Crystal  Space group  Theory  Heat of formation [eV/atom]
Au11 Sc3  #71  r2SCAN  -0.4
Ca2 Cl6 In1 K1  #146  LDA  -2.2
C1 F1 N1  #59  rVV10  -0.1
Co2 Ge2 La1  #139  r2SCAN  -0.5
Ag1 Au2 Cu1 S8  #3  r2SCAN  -0.1
S3 Se1 Zr2  #42  r2SCAN+D3(BJ)  -1.5
Ac1 Ca1 Li1 Se3  #11  r2SCAN+rVV10  -2.1
Ti2Nb3Cu2  C2/m  r2SCAN  0.0
Fe1 Li7 N4  #11  r2SCAN  -0.5
Ag1 K1 Te1  #194  WC  -0.6
Li2CuHgF6  P21/c  r2SCAN+U  -2.3
Ca1 F6 V1 Zn1  #163  r2SCAN+U  -3.3